Computed values

Q: What does DFT-r2SCAN give for Hf2Rh3Sn in P-3m1?
A: The reflectance (450 nm) is 41 %, the reflectance (550 nm) is 38 %, the reflectance (633 nm) is 42 % and the reflectance (650 nm) is 42 %.

Task: estimate the PET-OMat-S+D3(BJ) (machine-learned potential) result for LaCdGeI in R-3m.
Answer: elastic constant C44 3.66 GPa and Poisson's ratio (Hill average) 0.324

Q: What does DFT-r2SCAN give for the (100) surface of CaMgSi in Pnma?
A: The surface energy is 0.91 J/m².

Q: What does PET-OMat-S (machine-learned potential) give for Sn3Pb3Si2 in P3m1 (+1% biaxial (0001) strain at constant perpendicular cell length)?
A: The lowest optical phonon at the zone centre (negative if imaginary) is 19.18 cm⁻¹.

Task: estimate the DFT-r2SCAN result for the (10-11) facet of LaIr3B2 in P6/mmm (B-terminated, with LaIr2 beneath).
Answer: work function 3.29 eV

Q: What does DFT-HSE06 give for K2Tm(CO3)(PO4) in P21/m (remark: 4f levels left out)?
A: The computed band gap is 6.29 eV.

Task: estimate the DFT-r2SCAN result for K2CdPu3O12 in P2/c.
Answer: energy above hull 57 meV/atom, cohesive energy 4.88 eV/atom, density 6.38 g/cm³ and formation energy with spin-orbit coupling -2.378 eV/atom

Task: estimate the DFT-r2SCAN result for YIrGa in Pnma.
Answer: electrons per atom (filled shells, Ga 4p) 2.3 and band centre from the Fermi level (filled shells, Ga 4p) -2.96 eV

Task: estimate the DFT-r2SCAN result for Co2AlGe2 in P-3m1.
Answer: formation energy -0.17 eV per atom

Q: What does DFT-r2SCAN give for YMgPt2Ga2 in P-3m1?
A: The interband ε2 (0.5 eV) is 56, the interband ε2 (0.75 eV) is 44, the interband ε2 (1 eV) is 21, the interband ε2 (1.25 eV) is 11, the interband ε2 (1.5 eV) is 10 and the interband ε2 (2 eV) is 8.0.

Task: estimate the DFT-HSE06 result for potassium nickel phosphate (KNiPO4) in Pna21.
Answer: computed band gap 4.72 eV

Q: What does DFT-r2SCAN give for Co5GaB2 in Immm?
A: The largest atomic moment is 1.81 μB, the magnetisation is 0.89 T, the size of the spin polarisation at Fermi level is 35 % and the lead of parallel spins over the best other order is 11 meV per magnetic atom.

Q: What does DFT-r2SCAN give for NiPtSb in P21/m?
A: The permittivity at 633 nm (ε1) is -0.45 and the permittivity at 633 nm (ε2) is 19.

Task: estimate the DFT-r2SCAN result for Li6UPd12 in R-3.
Answer: formation energy -0.41 eV per atom

Q: What does r2SCAN with spin–orbit coupling give for dirhodium trisulfate (Rh2(SO4)3) in R-3 (remark: The holes are so heavy that they may hop rather than move in bands, which the calculation assumes)?
A: The undoped Seebeck coefficient with scattering by density of states (900 K) is -475 μV/K.

Task: estimate the DFT-r2SCAN result for wollastonite-1A (monocalcium silicate) (calculated at 600 K).
Answer: median free path (heat carriers) 15 nm, median speed (heat carriers) 3.8 km/s and median lifetime (heat carriers) 3.3 ps

Q: What does HSE06 with spin–orbit coupling give for conduction electrons in strontium scandate (SrSc2O4) in Fd-3m?
A: The Seebeck coefficient at 300 K (doping 1e+18 per cm³) is -532 μV/K, the Seebeck coefficient at 300 K (doping 1e+19 per cm³) is -335 μV/K, the Seebeck coefficient at 300 K (doping 1e+20 per cm³) is -153 μV/K and the Seebeck coefficient at 300 K (doping 1e+21 per cm³) is -43 μV/K.

Task: estimate the DFT-r2SCAN result for La6FeNiIn2 in I4mm.
Answer: unscreened plasma energy of free electrons 3.68 eV, lowest plasmon 10.41 eV, plasmonic quality −ε1/ε2 at 633 nm 0.05, sunlight absorbed by an opaque piece 42 %, daylight through a 10 nm film 24 % and width of hyperbolic range 0.00 eV

Q: What does r2SCAN+rVV10 give for Sm2Te5 in Cmcm?
A: The reflectance (450 nm) is 35 %, the reflectance (550 nm) is 26 %, the reflectance (633 nm) is 53 % and the reflectance (650 nm) is 56 %.

Q: What does DFT-r2SCAN give for BaB2C2 in P4/mbm?
A: The shear modulus is 84.5 GPa, the Young's modulus is 207 GPa, the Poisson ratio is 0.23, the density is 4.57 g/cm³, the hydrostatic bulk modulus is 114 GPa and the universal anisotropy index is 1.6.

Task: estimate the DFT-HSE06 result for the (010) facet of silver indium disulfide (AgInS2) in Pna21 (AgInS2-terminated, with AgInS2 beneath, from the bulk band edges).
Answer: surface ionization energy 6.42 eV

Q: What does r2SCANh give for LaCuS2 in P3m1 (at a pressure of 1 GPa)?
A: The computed smallest direct gap is 2.844 eV.

Task: estimate the r2SCAN shifted to the HSE06 gap result for Hg4SiS6 in Cc.
Answer: refractive index at long wavelengths 2.69, electronic permittivity 7.25, refractive index at 589 nm 2.88, birefringence at long wavelengths 0.055, birefringence at 589 nm 0.099 and onset of direct absorption at 1 per μm 1.36 eV

Task: estimate the RPA+ on HSE06's orbitals result for Mo migration by the interstitial mechanism in Al2O3 (corundum, charge +2, unpaired electrons: 2) (remark: 1 of the search's elastic bands or relaxations gave no result, which could hide a lower path; this method missed its lab check).
Answer: migration barrier (along [0 0 1]) 3.50 eV

Q: What does HSE06+BSE give for Cs2SrCaBr6 in Fm-3m?
A: The refractive index at 589 nm with excitons is 1.885.

Task: estimate the r2SCAN+rVV10 result for C16H14F3NO3 in P-1.
Answer: electrons per atom (filled shells, C 2p) 2.7, band centre from the valence band top (filled shells, C 2p) -5.11 eV, electrons per atom (filled shells, H 1s) 0.7, band centre from the valence band top (filled shells, H 1s) -5.65 eV, electrons per atom (filled shells, O 2p) 4.2 and band centre from the valence band top (filled shells, O 2p) -5.04 eV

Task: estimate the DFT-r2SCAN result for AgCd in Pm-3m.
Answer: shear modulus 19.3 GPa, Young's modulus 53.8 GPa, Poisson ratio 0.40, density 9.78 g/cm³, hydrostatic bulk modulus 88.2 GPa and universal anisotropy index 18

Task: estimate the DFT-HSE06 result for Mg on the Pr site in NaPr(SeO4)2 in P-1 (remark: 4f levels left out).
Answer: transition level above valence band (+1/-1) 0.77 eV and transition level below conduction band (+1/-1) 5.01 eV

Q: What does r2SCAN+rVV10 give for C16H20FeLiN in P-1?
A: The formation energy is -0.04 eV per atom.

Task: estimate the r2SCAN+rVV10 result for Fm-3m CoSi2(110)/Pnma CaMnO3(001).
Answer: shortest distance across 1.74 Å and interface dipole -0.14 eV

Q: What does HSE06 with spin–orbit coupling give for positive charge carriers (holes) in spinel ZnSc2S4?
A: The highest power factor over relaxation time (300 K) is 10 ×10¹⁰ W/(m K² s), the highest power factor over relaxation time (600 K) is 31 ×10¹⁰ W/(m K² s) and the highest power factor over relaxation time (900 K) is 55 ×10¹⁰ W/(m K² s).

Q: What does AFQMC on cohesion (against r2SCAN+rVV10) give for Ag2CdBr4 in Cmmm?
A: The correction by AFQMC to the cohesive energy is -0.12 eV per atom.